First-principles data

r²SCAN run on monoclinic Mn2O5As in C2/c finished: cell volume per atom = 12 Å³ per atom
HSE06+D3 run on Ca2PbCl6 in P-31m, -1.5% biaxial strain in the (0001) plane finished: cell volume per atom = 29 Å³ per atom
GFN1-xTB (tight binding) run on rhombohedral InAlGa4N6 in R3 finished: cell volume per atom = 13 Å³ per atom
r2SCAN+rVV10 run on orthorhombic Ba2OIF in Cmme finished: cell volume per atom = 28 Å³ per atom
PBEsol run on Ge7Si3 in R3m, +1.6% biaxial strain in the (11-20) plane finished: cell volume per atom = 22 Å³ per atom
r²SCAN run on cubic AlRhIrMg in F-43m finished: cell volume per atom = 14 Å³ per atom
r²SCAN run on rhombohedral GaZr2N in R-3m finished: cell volume per atom = 16 Å³ per atom
MACE-MPA-0 (machine-learned potential) run on LuScTa2O8 in I-4m2 finished: cell volume per atom = 14 Å³ per atom